{"formula": "Sr2NiMoO6", "sg": "I4/m", "xc": "r2SCAN+rVV10", "remark": "other calculations of this phase find no net moment", "net moment per formula unit [μB]": 2.0}
{"formula": "Sr3Zn3Al", "sg": "C2/m", "xc": "r2SCAN meta-GGA", "net moment per formula unit [μB]": 0.29}
{"formula": "Ni2Ge (dinickel germanide)", "sg": "P-62m", "xc": "r2SCAN meta-GGA", "magnetic moment [μB/formula unit]": 0.00}
{"formula": "ZrTaN", "sg": "P4/nmm", "xc": "DFT (PBEsol)", "magnetic moment per formula unit [μB]": 0.00}
{"formula": "CrAlSe3", "sg": "Cmc21", "xc": "HSE06 hybrid DFT", "magnetic moment [μB/formula unit]": 3.0}
{"formula": "CoPtGeAs", "sg": "P3m1", "xc": "r2SCAN meta-GGA", "net magnetic moment [μB per formula unit]": 0.00}
{"formula": "NiFeO(PO4)", "sg": "Pnma", "xc": "r2SCAN meta-GGA", "total magnetic moment per formula unit [μB]": 0.00}
{"formula": "LiAlSi2N4", "sg": "I-42m", "xc": "r2SCAN meta-GGA", "magnetic moment [μB per formula unit]": 0.00}
{"formula": "MgAl2SiN4", "sg": "Pmn21", "xc": "r2SCAN+rVV10", "magnetic moment [μB/formula unit]": 0.00}
{"formula": "Zr2Ni2H", "sg": "Pm", "xc": "r2SCAN meta-GGA", "net moment per formula unit [μB]": 0.00}
{"formula": "CaSnO3", "sg": "R-3", "xc": "r2SCAN meta-GGA", "net magnetic moment [μB per formula unit]": 0.00}
{"formula": "KTh2Te2Se", "sg": "P-3m1", "xc": "r2SCAN meta-GGA", "net magnetic moment [μB/formula unit]": 0.00}